First-principles data

SevenNet-0+D3(BJ) (machine-learned potential) gives 1T-stannic selenide a cell volume V of 74.69 Å³ and a number of formula units Z of 1.
PET-OMAD-S (machine-learned potential) gives zincblende GeSn a cell volume of 228.1 Å³, a number of formula units Z of 4 and a volume per atom of 28.52 Å³.